Computed values

[r2SCAN+rVV10 shifted to the HSE06 gap] SrGdAuTe₃ (Cmcm): theoretical absorption onset energy minus bandgap = 0.32 eV, E_onset (direct absorption, α = 10/μm) = 2.40 eV, coefficient of direct absorption for 589 nm light = 5.3 per μm, ideal PCE at 0.5 μm absorber thickness (direct transitions only) = 22.6 %